Calculated properties

Within r²SCAN+rVV10, ZrSeS (P3m1) is found to have a volume of the conventional unit cell (Z = 1) of 72.69 Å³ and a volume per atom of 24.23 Å³.
Within r²SCAN, TiTaNiAl5 (Pmm2, no. 25) is found to have a volume of the conventional unit cell of 118.2 Å³ and a number of atoms in the cell of 8.
Within LDA, C20H8Cl2Mn2O8S2 (P-1) is found to have a volume of the conventional unit cell (42 atoms) of 503.9 Å³.
TiW (I4_1/amd, no. 141) was studied in GGA-PBEsol, where its volume of the conventional unit cell (8 atoms) equals 125.4 Å³.
Within GGA-PBEsol, MgMn2C (R3m) is found to have a volume of the conventional unit cell (hexagonal axes, 12 atoms) of 142.2 Å³.
Within r²SCAN, beta-SrCN2 (R-3m) is found to have a volume of the conventional unit cell (hexagonal axes, Z = 3) of 207.0 Å³.
Within r²SCAN, Pt9Ga3B4 (P-62c, no. 190) is found to have a volume of the conventional unit cell of 431.7 Å³ and a number of formula units Z of 2.
LiScPdGe (F-43m) was studied in r²SCAN, where its volume of the conventional unit cell equals 244.7 Å³ and its number of atoms in the cell equals 16.
Zr3In2Ga (P4/mmm, no. 123) was studied in PET-OMat-S (machine-learned potential), where its volume of the conventional unit cell equals 126.5 Å³ and its number of atoms in the cell equals 6.
Within r²SCAN, La2AgGa2 (P4/mbm, no. 127) is found to have a volume of the conventional unit cell (10 atoms) of 251.3 Å³.
Within SevenNet-l3i5 (machine-learned potential), CaMg2Co (Cmcm, no. 63) is found to have a volume of the conventional unit cell of 350.7 Å³, a number of formula units Z of 4 and a volume per atom of 21.92 Å³.
Within r²SCAN+rVV10, Ag4MnO3S (P1, no. 1) is found to have a volume of the conventional unit cell of 923.6 Å³ and a number of formula units Z of 7.
copper sulphate (F-43m, no. 216) was studied in GGA-PBE, where its volume of the conventional unit cell (Z = 4) equals 494.9 Å³.
Cu3Sc (I4/mmm, no. 139) was studied in vdW-DF-cx, where its volume of the conventional unit cell (8 atoms) equals 110.3 Å³.
Fe2Ru2Pt4Ni5 (Cm, no. 8) was studied in PET-OMat-S (machine-learned potential), where its volume of the conventional unit cell equals 340.1 Å³ and its number of atoms in the cell equals 26.
Y3CoIn3Si2 (P-62m, no. 189) was studied in r²SCAN, where its volume of the conventional unit cell (Z = 1) equals 189.9 Å³.
Within r²SCAN, MnFe6Ga6 (R-3m) is found to have a volume of the conventional unit cell (hexagonal axes) of 1067 Å³ and a number of formula units Z of 6.
Within r²SCAN+rVV10, AgCrTe2 (R3m, no. 160) is found to have a volume of the conventional unit cell (hexagonal axes, Z = 3) of 310.1 Å³.
Ni2GeF8 (C2/m) was studied in r²SCAN+U, where its volume of the conventional unit cell equals 244.9 Å³ and its number of formula units Z equals 2.
MoCr4 (I4/m) was studied in PET-OMat-S (machine-learned potential), where its volume of the conventional unit cell equals 124.9 Å³, its number of atoms in the cell equals 10 and its volume per atom equals 12.49 Å³.
Within r²SCAN0, AlSnF5 (P2_12_12_1, no. 19) is found to have a volume of the conventional unit cell of 377.4 Å³ and a number of formula units Z of 4.
Within r²SCAN, InGaAl8As4Bi6 (Pm, no. 6) is found to have a volume of the conventional unit cell of 575.5 Å³ and a number of formula units Z of 1.
Zr3TiO8 (Amm2) was studied in SevenNet-l3i5 (machine-learned potential), where its volume of the conventional unit cell equals 274.0 Å³, its number of formula units Z equals 2 and its volume per atom equals 11.41 Å³.
Within r²SCAN+rVV10, Li2HgOCl2 (Cmc2_1, no. 36) is found to have a volume of the conventional unit cell of 448.8 Å³, a number of atoms in the cell of 24 and a volume per atom of 18.70 Å³.